DFT results

EAM (force field) gives Co4Pt2Cu (R-3m) (remark: without LO-TO splitting) a highest phonon wavenumber at q = 0 (without LO–TO splitting) of 280 cm⁻¹.
rVV10 gives Pt3Se4TeS (Cm, No. 8) a softest optical mode frequency at q = 0 (negative if unstable) of 84.54 cm⁻¹.
r2SCAN + spin-orbit coupling gives electrons in LaScS3 (Pnma) a maximum S²σ/τ at 300 K of 17 ×10¹⁰ W/(m K² s), a maximum S²σ/τ at 600 K of 36 ×10¹⁰ W/(m K² s) and a maximum S²σ/τ at 900 K of 44 ×10¹⁰ W/(m K² s).
r2SCAN+rVV10 with HSE06 band edges predicts that the trigonal InSiTe3(0001)/tetragonal Ba2PbO4(112) heterojunction has a VBM of InSiTe3 relative to Ba2PbO4 of 1.36 eV and a CBM of InSiTe3 relative to Ba2PbO4 of -0.17 eV.
r²SCAN predicts that Y3SbO7 (Cmcm, No. 63) (remark: without LO-TO splitting) has a highest phonon wavenumber at q = 0 (without LO–TO splitting) of 798 cm⁻¹.
r²SCAN predicts that Ni migration by the vacancy mechanism in TiC (Fm-3m) (rock-salt, on Ti's site, paired with a vacancy of Ti) (remark: The search reached its limit of time before it had tried every likely hop, so a lower path is likelier than usual; The C atoms round a vacancy of Ti can bond to each other in many ways, of which a search meets only some) has a 3D migration barrier of 5.88 eV and a highest transition state energy for dopant hopping of 5.63 eV.
r2SCAN and r2SCAN+rVV10 predicts that Bi3Ba4KO (I4/mcm, No. 140) has an εs of 15.
r2SCAN+rVV10 gives NbNaRb2S4 (P-1, No. 2) a hull distance of 0.0 meV/atom, a cohesion energy of 4.16 eV/atom and a D_calc of 2.93 g/cm³.